formula	symmetry	case	method	remark	result	lab value
CaPt3Si2	C2/m	-	DFT-r2SCAN	-	volumetric mass density 10.85 g/cm^3; energy above the convex hull of competing phases 35 meV atom⁻¹; E_coh 5.69 eV atom⁻¹; DOS at E_F 0.286 per eV per atom	-
ordered AlP0.5As0.5	#160	-	MACE-MPA-0 (machine-learned potential)	-	bulk modulus B 91 GPa	-
InSnO2	#139	-	DFT-r2SCAN	-	cell volume per atom 18 Å3/atom	-
IrPdSi2	#123	-	DFT-PBEsol	-	minimum optical phonon frequency ω_min at the Γ point (imaginary modes negative) 60.36 cm^-1	-
CuMnO2(OH)2	#8	-	r2SCAN+rVV10	-	volumetric mass density 4.38 g/cm^3; energy above the convex hull of competing phases 14 meV atom⁻¹; E_coh 4.32 eV atom⁻¹	-
NiAs-type TiSe	P63/mmc	-	r2SCAN, from the optical spectrum	-	free-carrier plasma energy 2.07 eV	-
RbCrCl3	#221	-	DFT-PBE	-	volumetric mass density 3.22 g/cm^3; energy above the convex hull of competing phases 60 meV atom⁻¹; E_coh 3.26 eV atom⁻¹; DOS at E_F 0.18 per eV per atom	-
Tl2SnF6	#164	-	DFT-r2SCAN	-	ΔE_f -2.5 eV atom⁻¹	-
KBa2Nb3O10	#38	-	DFT-r2SCAN	-	volumetric mass density 5.36 g/cm^3; E_coh 6.31 eV atom⁻¹	-
6H-SiC	-	-	PET-OMAD-S (machine-learned potential)	-	S-wave velocity of the polycrystalline material 7.394 km/s; θ_D from elastic constants 1112 K	Debye temperature 1200 K (6H, 300 K); SiC (phase not stated): transverse speed of sound 7640 m/s (ceramic, density 3.1 g/cm3, acoustic microscopy pulse echo)
(110) tetragonal AgInS2 surface	-	8.2 Å film	PBEsol+D3	-	surface ionization potential 5.9 eV	-
PdPt2Cl6	C2/m	-	DFT-HSE06	-	calculated band gap E_g 1.7 eV	-
CdFeF4	#141	-	r2SCAN+U	-	maximum on-site magnetic moment 3.34 μ_B; μ_0M 0.00 T; energy of the lowest non-ferromagnetic order relative to the ferromagnetic state -3 meV per magnetic atom	-
Zr7Cu2Te2	Imm2	-	DFT-r2SCAN	-	bulk modulus B 107 GPa	-
EuB2O3F2	#31	-	DFT-r2SCAN	the magnetic order is undecided	maximum on-site magnetic moment 6.82 μ_B; μ_0M 1.05 T; energy of the lowest non-ferromagnetic order relative to the ferromagnetic state 0.0 meV per magnetic atom	-
Ba2ZnSi3	#191	-	DFT-r2SCAN	-	volumetric mass density 4.55 g/cm^3; E_coh 3.76 eV atom⁻¹; DOS at E_F 0.49 per eV per atom	-
YbMoO4Cl	#12	-	DFT-r2SCAN	-	magnetic moment per atom 0.1 Bohr magnetons per atom	-
NiPd	#141	-	DFT-PBE	-	ΔE_f 0.0 eV atom⁻¹	-
KNbO3	#12	-	DFT-HSE06	-	calculated band gap E_g 4.5 eV	-
ordered Ba0.5Ca0.5SO4	#150	-	DFT-r2SCAN	-	ΔE_f -2.4 eV atom⁻¹	-
In2SbBi	#99	nanosheet, 4 layers	vdW-DF-cx	-	cleavage energy E_cl 0.8 J m-2	-
C2F	#164	-	DFT-HSE06	-	calculated band gap E_g 5.5 eV	CF0.5 (alloy, fluorinated graphene): optical gap 2.2 eV (exfoliated few-layer sheets, diffuse reflectance spectroscopy)
TiRuS2I2	#44	-	DFT-HSE06	-	calculated direct gap E_g^dir 1.48 eV	-
ThTiO4	P2/c	-	DFT-r2SCAN	-	volumetric mass density 7.49 g/cm^3; energy above the convex hull of competing phases 24 meV atom⁻¹; E_coh 7.38 eV atom⁻¹	-